Computed values

We ran r²SCAN on In$_6$IrMg$_{12}$ (space group R-3, no. 148) and found that its number of electrons in occupied 5d states per Ir atom is 8.5, its occupied Ir 5d band center relative to the Fermi level is -2.69 eV, its number of electrons in occupied 5s states per In atom is 1.5, its occupied In 5s band center relative to the Fermi level is -5.85 eV, its number of electrons in occupied 5p states per In atom is 3.2 and its occupied In 5p band center relative to the Fermi level is -3.08 eV.

We ran r²SCAN on InNb$_4$B$_2$S (space group P-6m2, no. 187) and found that its plasma frequency is 3.32 eV, its rms electron group velocity at E$_F$ is 4.34 ×10⁵ m/s, its figure of merit ρ$_{0λ}$ is 20.8 ×10⁻¹⁶ Ω m², its lowest Drude plasma frequency is 3.21 eV, its maximum plasma energy ħω_p is 3.38 eV and its product of bulk resistivity and mean free path (ρ$_{0λ}$) along the optimal axis is 19.8 ×10⁻¹⁶ Ω m².

When Rh$_6$Sr$_3$As$_5$ (space group Pmmn, no. 59) is calculated with r²SCAN, the volume is 19.0 A^3/atom.

When PtSrSi (space group P2$_1$3, no. 198) is calculated with r²SCAN, the RMS Fermi velocity v$_F$,rms is 6.25 10⁵ m/s, the plasma frequency along the a axis is 2.78 eV, the ω$_p$,b is 2.78 eV and the intraband plasma frequency for c-axis polarisation is 2.78 eV.

We ran PBEsol on CsCd4P2As (space group P4/mmm) and found that its lowest zone-centre optic mode frequency (negative when imaginary) is 36.86 cm⁻¹.

When Na3NpBr6 (space group P21/c) is calculated with r²SCAN+U, the spin splitting between the valence band edges is 1.52 eV and the energy separation between the spin-up and spin-down conduction band minima is 0.77 eV.

We ran r²SCAN+rVV10 on I41md NbP(001) on Fd-3m YRh2(100) and found that its d$_{min}$ (film–substrate) is 2.43 Å.

We ran PET-MAD-S 1.6 (machine-learned potential) on Al$_2$Ti (space group Cmmm, no. 65) (under biaxial strain of -3% in the (100) plane, other dimensions fixed) (remark: without LO-TO splitting) and found that its highest Γ-point phonon frequency is 394 cm⁻¹.

When Nb$_{Zr}$ in Pb$_2$ZrTiO$_6$ (PZT 50/50) (space group R3m, no. 160) is calculated with DD-RSH-CAM, the (+/−) defect level above the top of the valence band is 3.24 eV and the (+/−) defect level below the bottom of the conduction band is 1.12 eV.

We ran r²SCAN on Zr3TiNb3N8 (space group R-3m) and found that its absorption cross section per unit volume of a small sphere in water from 400 to 700 nm is 35 μm²/μm³ and its absorption cross section per unit volume of a small sphere in water from 700 to 1350 nm is 3.9 μm²/μm³.

We ran HSE06+D3(BJ) on ZrSn2Se4Te2 (space group P3m1) (-0.75% biaxial strain in the (0001) plane) and found that its theoretical band-gap energy is 0.00 eV.

We ran r²SCAN on the (3 1 1) surface plane of RhRu$_4$FeTi$_2$B$_2$ (space group P4/mbm, no. 127) and found that its vacuum work function is 4.57 eV.

When Cmcm TiSi2(010) on P4/nmm PbClF(001) is calculated with r²SCAN+rVV10 with HSE06 band edges (remark: this method failed a lab check: a barrier's change between two metals on one substrate), the Φ$_{Bp}$ is 3.65 eV.

We ran r²SCAN on Bi2IrO6 (space group Pc) (remark: without LO-TO splitting) and found that its highest Γ-point phonon frequency is 716 cm⁻¹.

We ran r²SCAN on BaMgF4 (space group Cmcm) and found that its Bader partial charge averaged over Ba sites is 1.74 e, its Bader partial charge averaged over Mg sites is 1.79 e and its Bader partial charge averaged over F sites is -0.88 e.

When cubic zirconium nitride (under biaxial strain of +1.5% in the (111) plane) is calculated with r²SCAN, the intrinsic resistivity at 300 K is 15.9 uOhm cm. When unstrained ZrN (cubic (A1), Fm-3m) is measured, the resistivity is 13.6 μΩ cm.

We ran r²SCAN+rVV10 with HSE06 band edges on the tetragonal Na$_2$HgO$_2$(110)/orthorhombic GeS(100) heterojunction and found that its VBM of Na$_2$HgO$_2$ relative to GeS is -1.87 eV and its CBM of Na$_2$HgO$_2$ relative to GeS is -0.773 eV.

We ran SCAN+rVV10 on Sn$_2$Te$_3$ (space group R-3m, no. 166) and found that its mean density of states in a window of roughly ±0.2 eV centred on E$_F$ is 0.483 states/eV per atom.

We ran r²SCAN+rVV10 on VAg$_3$Se$_2$S$_2$ (space group Cmm2, no. 35) and found that its Bader partial charge averaged over Ag sites is 0.37 e, its Bader partial charge averaged over V sites is 1.47 e, its Bader partial charge averaged over Se sites is -0.57 e and its Bader partial charge averaged over S sites is -0.71 e.

We ran HSE06+D3 on Sn$_3$CdMg$_2$O$_6$ (space group Cm, no. 8) ([100]–[010] shear strain: +6.75%) and found that its theoretical band-gap energy is 2.47 eV.

We ran HSE06, as a correction to r²SCAN+rVV10 on the (1 1 -1) surface plane of Al$_2$In$_2$CuF$_{15}$ (space group P-1, no. 2) (remark: a learned potential puts a cut that couldn't be used 0.09 J/m² lower) and found that its surface HSE06-calculated ionization energy (IE) is 12.21 eV and its HSE06 electron affinity of the most stable surface is 8.51 eV.

When the (0 0 1) surface plane of La$_2$C$_2$Cl (space group C2/c, no. 15) (outermost layer a half-occupied layer of Cl, subsurface La) is calculated with r²SCAN, the vacuum work function is 2.44 eV.

When ZnAg$_3$F$_6$ (space group P2$_1$/c, no. 14) is calculated with r²SCAN, the specific heat c$_v$ at 298 K is 0.454 J/g·K.

We ran r²SCANh on Zn$_3$Hg$_2$MgO$_6$ (space group P3m1, no. 156) and found that its volume is 13.3 A^3/atom.

We ran r²SCAN on NbSn$_2$O$_4$ (space group P4$_2$/m, no. 84) and found that its ρ$_{calc}$ is 5.74 g/cc, its signed distance to the hull of all other phases (positive above) is 98 meV per atom and its cohesive energy (E$_{coh}$) is 5.44 eV/atom.

We ran HSE06 on the H$_{i}$–V$_{Ti}$ pair in rutile titanium dioxide (remark: sensitive to the host's soft mode; the host may rearrange around v_Ti–H_i(+1)) and found that its (+/3−) defect level above the top of the valence band is 1.02 eV and its (+/3−) defect level below the bottom of the conduction band is 2.36 eV.

When NbLi$_2$SbO$_6$ (space group R-3, no. 148) is calculated with SevenNet-0 (machine-learned potential), the formation energy is -2.09 eV/atom.

We ran r²SCAN on ordered Mg$_{0.8}$Zn$_{0.2}$Rh (space group P4/mmm, no. 123) and found that its shear modulus μ is 69.4 GPa, its Young's modulus (Y) is 178 GPa, its Poisson's ratio is 0.28, its ρ$_{calc}$ is 7.78 g/cc, its bulk modulus under hydrostatic loading is 138 GPa and its universal elastic anisotropy index is 0.30.

We ran r²SCAN + SOC on RhNa$_2$F$_5$ (space group Cmcm, no. 63) and found that its valence-band spin-splitting energy is 0.00 meV, its linear-in-k valence-band spin-splitting parameter is 0.00 eV Å, its conduction band spin-splitting energy is 0.00 meV and its linear spin-splitting coefficient of the conduction band is 0.00 eV Å.

When In$_{N}$ in InMg$_2$PN$_4$ (space group Pmn2$_1$, no. 31) (Wyckoff position 4b at (0.21, 0.82, 0.1)) is calculated with r²SCAN with HSE06 band edges (remark: further charges may be stable), the photoluminescence linewidth at room temperature for recombination of a conduction-band electron with the defect in charge state +3 is 0.47 eV.

When AgPd$_3$B (space group Pm-3m, no. 221) is calculated with r²SCAN, the bulk modulus is 162 GPa.

We ran r²SCAN+rVV10 on RuCs$_3$Cl$_6$ (space group C2/m, no. 12) and found that its volume is 33.1 A^3/atom.